Calculated properties

crystal	symmetry	method	result
Ti2GeC	R-3m	r2SCAN	average volume of titanium atoms by Bader partitioning 9.3 Å³; average volume of germanium atoms by Bader partitioning 21.9 Å³; average volume of carbon atoms by Bader partitioning 13.1 Å³
RhPdPtSn	F-43m	r2SCAN	average volume of rhodium atoms by Bader partitioning 16.0 Å³; average volume of palladium atoms by Bader partitioning 14.9 Å³; average volume of platinum atoms by Bader partitioning 18.2 Å³; average volume of tin atoms by Bader partitioning 14.5 Å³
Tl3Mn2PaS6	C2/m	r2SCAN	average volume of thallium atoms by Bader partitioning 28.4 Å³; average volume of manganese atoms by Bader partitioning 11.9 Å³; average volume of protactinium atoms by Bader partitioning 18.5 Å³; average volume of sulfur atoms by Bader partitioning 26.4 Å³
Sc2MgC	R-3m	r2SCAN	average volume of scandium atoms by Bader partitioning 12.9 Å³; average volume of magnesium atoms by Bader partitioning 32.8 Å³; average volume of carbon atoms by Bader partitioning 18.5 Å³
CdSe	Fm-3m	r2SCAN	average volume of cadmium atoms by Bader partitioning 17.8 Å³; average volume of selenium atoms by Bader partitioning 28.2 Å³
LaPdZn11	C2/m	r2SCAN	average volume of lanthanum atoms by Bader partitioning 21.8 Å³; average volume of palladium atoms by Bader partitioning 18.4 Å³; average volume of zinc atoms by Bader partitioning 15.1 Å³
MgPd14Pt	P4/mmm	r2SCAN	average volume of magnesium atoms by Bader partitioning 5.3 Å³; average volume of palladium atoms by Bader partitioning 15.6 Å³; average volume of platinum atoms by Bader partitioning 16.9 Å³
Na3Mn(CO3)(PO4)	P21/m	r²SCAN+U	average volume of sodium atoms by Bader partitioning 8.5 Å³; average volume of manganese atoms by Bader partitioning 10.5 Å³; average volume of carbon atoms by Bader partitioning 3.6 Å³; average volume of phosphorus atoms by Bader partitioning 2.8 Å³; average volume of oxygen atoms by Bader partitioning 16.0 Å³
SrTi2Ir2	I4/mmm	r2SCAN	average volume of strontium atoms by Bader partitioning 17.8 Å³; average volume of titanium atoms by Bader partitioning 11.2 Å³; average volume of iridium atoms by Bader partitioning 30.4 Å³
YScIrO6	P-31c	r2SCAN	average volume of yttrium atoms by Bader partitioning 12.8 Å³; average volume of scandium atoms by Bader partitioning 8.3 Å³; average volume of iridium atoms by Bader partitioning 10.5 Å³; average volume of oxygen atoms by Bader partitioning 13.8 Å³
Rh2MnAl	P4/mmm	r2SCAN	average volume of rhodium atoms by Bader partitioning 19.4 Å³; average volume of manganese atoms by Bader partitioning 10.5 Å³; average volume of aluminum atoms by Bader partitioning 5.1 Å³
MgHfNiRh	F-43m	r2SCAN	average volume of magnesium atoms by Bader partitioning 5.2 Å³; average volume of hafnium atoms by Bader partitioning 13.7 Å³; average volume of nickel atoms by Bader partitioning 18.2 Å³; average volume of rhodium atoms by Bader partitioning 24.4 Å³
Ba2AuZn	P4/mmm	r2SCAN	average volume of barium atoms by Bader partitioning 29.2 Å³; average volume of gold atoms by Bader partitioning 37.5 Å³; average volume of zinc atoms by Bader partitioning 35.2 Å³
Ti5GaAl2	I4/mmm	r2SCAN	average volume of titanium atoms by Bader partitioning 13.5 Å³; average volume of gallium atoms by Bader partitioning 22.5 Å³; average volume of aluminum atoms by Bader partitioning 19.4 Å³
Nb3Mo4	R-3	r2SCAN	average volume of niobium atoms by Bader partitioning 14.9 Å³; average volume of molybdenum atoms by Bader partitioning 17.7 Å³
Y3AgO6	P-1	r2SCAN	average volume of silver atoms by Bader partitioning 15.3 Å³; average volume of yttrium atoms by Bader partitioning 12.3 Å³; average volume of oxygen atoms by Bader partitioning 13.8 Å³
C5H6O4	P-1	r²SCAN+rVV10	average volume of carbon atoms by Bader partitioning 8.2 Å³; average volume of hydrogen atoms by Bader partitioning 4.5 Å³; average volume of oxygen atoms by Bader partitioning 16.6 Å³
NiPdGaF6	C2/c	r²SCAN+U	average volume of nickel atoms by Bader partitioning 9.0 Å³; average volume of palladium atoms by Bader partitioning 21.1 Å³; average volume of gallium atoms by Bader partitioning 6.6 Å³; average volume of fluorine atoms by Bader partitioning 13.8 Å³
WCr2Ga	P4/mmm	r2SCAN	average volume of tungsten atoms by Bader partitioning 17.1 Å³; average volume of chromium atoms by Bader partitioning 11.4 Å³; average volume of gallium atoms by Bader partitioning 15.0 Å³
Sc2BiO	P4/nmm	r2SCAN	average volume of scandium atoms by Bader partitioning 11.3 Å³; average volume of bismuth atoms by Bader partitioning 39.9 Å³; average volume of oxygen atoms by Bader partitioning 12.4 Å³
Ca2SbAs2	P4/mbm	r²SCAN+rVV10	average volume of calcium atoms by Bader partitioning 14.0 Å³; average volume of antimony atoms by Bader partitioning 31.9 Å³; average volume of arsenic atoms by Bader partitioning 31.4 Å³
C7H6Cl2O3S	P-1	r²SCAN+rVV10	average volume of carbon atoms by Bader partitioning 7.2 Å³; average volume of hydrogen atoms by Bader partitioning 5.3 Å³; average volume of oxygen atoms by Bader partitioning 17.6 Å³; average volume of sulfur atoms by Bader partitioning 26.1 Å³; average volume of chlorine atoms by Bader partitioning 30.7 Å³
YCo2Zn3	Imma	r2SCAN	average volume of yttrium atoms by Bader partitioning 15.5 Å³; average volume of cobalt atoms by Bader partitioning 15.0 Å³; average volume of zinc atoms by Bader partitioning 15.6 Å³
La2Ru2Ir3B4	Fmmm	r2SCAN	average volume of lanthanum atoms by Bader partitioning 19.3 Å³; average volume of ruthenium atoms by Bader partitioning 15.4 Å³; average volume of iridium atoms by Bader partitioning 18.7 Å³; average volume of boron atoms by Bader partitioning 8.2 Å³
CsK2MnCl5	I4/mcm	r²SCAN+U+rVV10	average volume of cesium atoms by Bader partitioning 36.1 Å³; average volume of potassium atoms by Bader partitioning 20.8 Å³; average volume of manganese atoms by Bader partitioning 13.8 Å³; average volume of chlorine atoms by Bader partitioning 33.9 Å³
TiCo2Sn2	Pmmn	r2SCAN	average volume of titanium atoms by Bader partitioning 10.6 Å³; average volume of cobalt atoms by Bader partitioning 15.0 Å³; average volume of tin atoms by Bader partitioning 20.7 Å³
SrPdGaSi2	I-4m2	r2SCAN	average volume of strontium atoms by Bader partitioning 17.4 Å³; average volume of palladium atoms by Bader partitioning 20.9 Å³; average volume of gallium atoms by Bader partitioning 16.5 Å³; average volume of silicon atoms by Bader partitioning 19.3 Å³
Cs3Mn2Br7	I4/mmm	r²SCAN+U+rVV10	average volume of cesium atoms by Bader partitioning 38.0 Å³; average volume of manganese atoms by Bader partitioning 12.2 Å³; average volume of bromine atoms by Bader partitioning 37.3 Å³
chalcopyrite ZnSnAs2	-	r²SCAN+rVV10	average volume of zinc atoms by Bader partitioning 16.1 Å³; average volume of tin atoms by Bader partitioning 24.6 Å³; average volume of arsenic atoms by Bader partitioning 29.6 Å³
Zn(BF4)2	C2/c	r²SCAN+rVV10	average volume of zinc atoms by Bader partitioning 9.3 Å³; average volume of boron atoms by Bader partitioning 1.0 Å³; average volume of fluorine atoms by Bader partitioning 14.1 Å³
C6H14ClNO5	P21	r²SCAN+rVV10	average volume of carbon atoms by Bader partitioning 6.1 Å³; average volume of hydrogen atoms by Bader partitioning 4.2 Å³; average volume of oxygen atoms by Bader partitioning 15.8 Å³; average volume of nitrogen atoms by Bader partitioning 12.2 Å³; average volume of chlorine atoms by Bader partitioning 33.9 Å³
CoPdGa2	P4/mmm	r2SCAN	average volume of cobalt atoms by Bader partitioning 12.2 Å³; average volume of palladium atoms by Bader partitioning 16.5 Å³; average volume of gallium atoms by Bader partitioning 11.9 Å³